First-principles data

Formula; Symmetry; System; Theory; Remark; Result
Rb2HgZn2Cl6; No. 2; -; r2SCAN+rVV10; -; "Rb 4p electron count per atom (filled states) 6.0; normalized first moment of the occupied Rb 4p projected density of states about the VBM -9.27 eV; Hg 5d electron count per atom (filled states) 10; normalized first moment of the occupied Hg 5d projected density of states about the VBM -4.14 eV; Zn 3d electron count per atom (filled states) 10; normalized first moment of the occupied Zn 3d projected density of states about the VBM -5.67 eV"
Na2BaPbO4; No. 121; -; r2SCAN meta-GGA; -; "Fröhlich polaron constant α of conduction electrons 2.54; electron polaron binding energy Ep 112 meV; polaron effective mass m*p (electron) 0.85 m0; Fröhlich electron-phonon coupling parameter for holes 6.97; ⟨ħω_LO⟩ 43 meV"
HoAl3; No. 221; -; r2SCAN meta-GGA; -; B0 85 GPa
VFe4Sn; F-43m; -; r2SCAN meta-GGA; -; "magnetic polarization J 1.21 T; spin polarization P at the Fermi energy 16 %"
In2GaSnSe6; No. 15; -; r2SCAN+rVV10; -; E_f -0.53 eV per atom
Ca4MnO5; No. 87; -; PBEsol+DMFT at 600 K; -; "percentage of magnetic-ion-derived states at the poorer edge of the DMFT gap Eg, reported as 0 if Eg is zero or set by a wide band 9 %; mean persistent Mn moment (DMFT) 4.86 μB"
K2(OH)Br; No. 11; hole carriers; r2SCAN with spin–orbit coupling; The holes are so heavy that they may hop rather than move in bands, which the calculation assumes; "Seebeck coefficient (1e+18 cm⁻³ doping, 900 K) 889 μV/K; Seebeck coefficient (1e+19 cm⁻³ doping, 900 K) 691 μV/K; Seebeck coefficient (1e+20 cm⁻³ doping, 900 K) 493 μV/K; Seebeck coefficient (1e+21 cm⁻³ doping, 900 K) 294 μV/K"
Co3Pd5; No. 123; +3% biaxial strain in the (001) plane, other dimensions held; PET-OMat-S (machine-learned potential); -; "energy relative to the unstrained structure 25.12 meV atom⁻¹; ⟨σ∥⟩ (tension positive) 9.083 GPa"
KAgMnI4; No. 82; -; r2SCAN+U+rVV10; -; "mean Bader charge on potassium atoms 0.84 e; mean Bader charge on silver atoms 0.33 e; mean Bader charge on manganese atoms 1.17 e; mean Bader charge on iodine atoms -0.59 e"
Li5Ni3Sn2O10; No. 2; -; r2SCAN+U; -; "effective electron mass at 17° to the [11−1] direction 1.1 m0; effective electron mass at 16° to the [101] direction 2.7 m0; effective electron mass at 31° to the b* axis 33 m0"
RuIrGe2; No. 26; -; r2SCAN meta-GGA; -; "second-order elastic constant C11 272 GPa; second-order elastic constant C12 119 GPa; second-order elastic constant C13 146 GPa; second-order elastic constant C22 345 GPa; second-order elastic constant C23 193 GPa; second-order elastic constant C33 365 GPa"
Cs3Zr7BCl20; No. 167; -; r2SCAN+rVV10; -; "elastic shear modulus 15.7 GPa; elastic modulus 38.5 GPa; lateral contraction ratio ν 0.22; mass density 3.64 g/cm^3; B 23.1 GPa; universal elastic anisotropy (AU) 0.24"
LiNiIrO4; No. 74; -; r2SCAN+U; -; effective mass of electrons 0.60 m0
TiC; No. 194; at 8 GPa; BLYP; -; "density of states within about 0.2 eV of the Fermi energy 0.261 states/eV per atom; Fermi velocity averaged over the Fermi surface 4.064 10⁵ m/s"
Zr2MoAl3; No. 166; -; r2SCAN meta-GGA; -; "second-order elastic constant C11 239 GPa; second-order elastic constant C12 79.5 GPa; second-order elastic constant C13 87.5 GPa; second-order elastic constant C33 258 GPa; second-order elastic constant C44 96.5 GPa; second-order elastic constant C14 12.5 GPa"
La2SnO5; No. 62; -; r2SCAN meta-GGA; -; "mass density 6.39 g/cm^3; formation energy ΔEcp relative to the most competing phases 54 meV atom⁻¹; cohesive energy of the solid 6.20 eV per atom"